{"compound": "SrCa3F8", "space_group": "Pm-3m", "method": "r2SCAN shifted to the HSE06 gap", "n(0)": 1.46, "electronic contribution to the dielectric constant": 2.14, "refractive index at 589 nm": 1.47, "Abbe number V_d": 110, "lowest photon energy with direct absorption coefficient α_dir ≥ 1 μm⁻¹ [eV]": 9.47, "calculated onset–gap separation (E_onset − E_gap) [eV]": 0.23}
{"compound": "RbNpBr6", "space_group": "C2/m", "method": "r2SCAN+rVV10 shifted to the HSE06 gap", "n(0)": 2.05, "electronic contribution to the dielectric constant": 4.20, "refractive index at 589 nm": 2.39, "Δn (long-wavelength limit)": 0.024, "optical birefringence at 589 nm": 0.111, "lowest photon energy with direct absorption coefficient α_dir ≥ 1 μm⁻¹ [eV]": 1.98}